DFT results

Calculations on CdClF (P2_13, no. 198) with BEEF-vdW yield a conventional cell volume of 229.1 Å³, a number of atoms in the cell of 12 and a volume per atom of 19.09 Å³.
Calculations on CdAgPdBa (R3m, no. 160) with WC yield a conventional cell volume (hexagonal axes) of 313.2 Å³ and a number of formula units Z of 3.
With r2SCAN meta-GGA, we obtain for W2K6O9 (Fm-3m, no. 225) a conventional cell volume of 1712 Å³ and a number of atoms in the cell of 68.
With DFT (PBE), we obtain for rock-salt aluminum antimonide (Fm-3m, no. 225) a conventional cell volume of 190.1 Å³ and a number of formula units Z of 4.